## BaSrV4N8 (P-31m)
DFT-r2SCAN results
net moment per formula unit: 0.00 μB

## ScTi2VN2 (Amm2)
DFT-r2SCAN results
net moment per formula unit: 0.00 μB

## Ca2TiVO6 (P21/c)
r²SCAN+U results
magnetic moment: 1.0 μB per formula unit

## Hg8Bi (C2/m)
r²SCAN+rVV10 results
net magnetic moment: 0.00 μB/formula unit

## NiFe (C2/m)
DFT-PBE results
magnetic moment: 3.27 μB/formula unit

## layered double perovskite La2CuSnO6
DFT-r2SCAN results
total spin moment: 0.00 μB per formula unit

## Mg6HfS8 (Fm-3m)
DFT-r2SCAN results
magnetic moment: 0.00 μB/formula unit

## Ba3GaTiN4 (P-1)
DFT-r2SCAN results
net magnetisation: 0.00 μB per formula unit

## Sb2CoAlO6 (Pmm2)
rev-vdW-DF2 results
remark: another spin order may be lower
magnetic moment: 4.0 μB per formula unit

## Ba2Li2CoO2Se2 (I4/mmm)
rVV10 results
remark: another spin order may be lower
net magnetic moment per f.u.: 2.21 Bohr magnetons

## FeCoSn4 (I422)
DFT-PBEsol results
remark: other calculations of this phase find no net moment
total magnetic moment: 0.92 μB per formula unit

## ScZr2N3 (I4/mmm)
DFT-r2SCAN results
magnetic moment: 0.00 μB per formula unit

## Mn4Al3Si (P4/mmm)
PBEsol+SOC results
remark: another spin order may be lower
net magnetic moment: 6.04 μB/formula unit

## NaSrCu2ScTiS6 (P21)
r²SCAN+rVV10 results
total spin moment per formula unit: 0.00 μB

## WRe2S4Se2 (P-6m2)
r²SCAN+rVV10 results
remark: doubtful; another spin order may be lower
magnetic moment: 1.20 μB per formula unit

## HfHgB (P-3m1)
r²SCAN+rVV10 results
total magnetic moment: 0.00 μB/formula unit

## SiP2O7 (P63/m)
r²SCAN+rVV10 results
magnetic moment per formula unit: 0.00 μB

## vanadium dioxide(R)
DFT-PBE results
net moment per formula unit: 1.00 μB

## Li5AsO (C2/c)
r²SCAN+rVV10 results
magnetic moment per formula unit: 0.00 μB

## MgAs2O6 (P-31m)
DFT-r2SCAN results
net magnetisation: 0.00 μB per formula unit

## Zn2FeInO5 (P63/mmc)
DFT-HSE06 results
magnetic moment per formula unit: 0.00 μB

## KInCl3F (Pmmn)
DFT-r2SCAN results
total spin moment: 0.00 μB per formula unit

## TlPbMnCl5 (C2/c)
r²SCAN+U+rVV10 results
magnetic moment: 0.00 μB/formula unit

## stannite Cu2HgSiTe4 (I-42m)
HSEsol results
net magnetic moment: 0.00 μB/formula unit

## Sc8Ag4Ga3Sn (P4/mmm)
DFT-r2SCAN results
net magnetisation: 0.00 μB per formula unit

## Y6CrIn2N3 (C2/m)
PBEsol+SOC results
remark: another spin order may be lower
total spin moment: 4.33 μB/formula unit

## BaCuP (P-6m2)
r²SCAN+rVV10 results
total spin moment per formula unit: 0.00 μB

## K2Mn2V9O17 (P1)
r²SCAN+U results
remark: the magnetic order is undecided
net moment: 5.00 μB/formula unit

## ZrTi2Nb6 (C2/m)
DFT-r2SCAN results
total magnetic moment: 0.00 μB per formula unit

## Cs12Fe2Mo4O21 (P1)
r²SCAN+U results
magnetic moment per formula unit: 0.00 μB

## Cu8In7RhSe8S8 (C2)
r²SCANh results
net moment per formula unit: 1.00 μB

## α-cristobalite germanium dioxide (P41212)
DFT-PBE results
magnetic moment: 0.00 μB/formula unit